DFT results

formula; space group; system; functional; remark; result
Rh3Y2Ge5; Ibam; -; DFT (r2SCAN); -; "elastic constant C44 71.4 GPa; elastic constant C55 22.2 GPa; elastic constant C66 64.1 GPa"
LiCl·2H2O; P2_1/c; -; r2SCAN+rVV10; -; "average atomic basin volume of lithium from Bader analysis 3.2 Å^3; average atomic basin volume of oxygen from Bader analysis 17.0 Å^3; average atomic basin volume of hydrogen from Bader analysis 2.2 Å^3; average atomic basin volume of chlorine from Bader analysis 30.6 Å^3"
Ga7NiLa2; P-4m2; -; DFT (r2SCAN); -; "number of 4s electrons per gallium atom in filled states 1.0; centre of gravity of the occupied Ga 4s states with respect to the Fermi energy -6.99 eV; number of 4p electrons per gallium atom in filled states 2.1; centre of gravity of the occupied Ga 4p states with respect to the Fermi energy -3.53 eV"
SnAuSc; P6_3mc; -; DFT-PBEsol; doubtful; ρ(300 K) 45.5 uOhm cm
ZnTiF6; R-3; -; r2SCAN+U+rVV10; -; calculated minimum vertical gap between the valence and conduction bands 4.68 eV
Al4Ti2Hf3; C2/m; -; DFT (r2SCAN); -; g(E_F) 0.61 per eV per atom
PbCdCuAgSe4; I-4; -; vdW-DF3-opt1; -; calculated E_gap 0.00 eV
Al3PdY3; C2/m; -; DFT (r2SCAN); -; "average net Bader charge per Y atom 1.54 e; average net Bader charge per Pd atom -2.46 e; average net Bader charge per Al atom -0.72 e"
Al6Ba5; P-6m2; neutral barium self-interstitial, 33-atom cell; hybrid DFT (HSE06); -; electronic density of states near the Fermi level (within about 0.4 eV) 0.474 states/eV per atom
CdSnMg2Se4; C2/m; on the lattice of Mg2SnZnSe4; TPSS; -; calculated lowest direct bandgap 1.685 eV
Ba2KF6; Immm; -; DFT (r2SCAN); -; formation energy -3.39 eV per atom
Na2PdSe2O8; P-1; -; DFT (r2SCAN); -; "bulk/shear modulus ratio 2.26; longitudinal sound velocity v_L 3.64 km/s; transverse elastic wave velocity v_t 1.92 km/s; mean sound speed 2.14 km/s; Debye characteristic temperature 259 K; theoretical minimum κ_L 0.69 W/(m K)"